V₅W₄Fe (space group No. 123) by r2SCAN => sizes of spin moments (with spin-orbit coupling, Fe) 2.40 μB, net spin moment (with spin-orbit coupling) 0.32 μB per formula unit